DFT results

r2SCAN meta-GGA predicts that the (001) surface of Ti2Cr2C3 [C2/m] (9.6 Å film) has a net magnetization of 0.37 μ_B/atom. r2SCAN+rVV10 with HSE06 band edges predicts that an Al_Mg center in MgCdGe2As4 [I-4, tetragonal] (in the growth that favours it most) (remark: further charges may be stable) has a defect formation energy at the valence band maximum (q = +1) of -0.20 eV and a defect formation energy at the valence band maximum (q = 0) of 0.91 eV.